First-principles data

formula, space group, method, result
orthorhombic Ta2VTiSi4, Pmm2, DFT (PBEsol), volume of the unit cell (8 atoms) 117.8 Å³
hexagonal Ba2OsC2, P63/m, r2SCAN meta-GGA, volume of the unit cell 726.3 Å³; number of atoms in the cell 30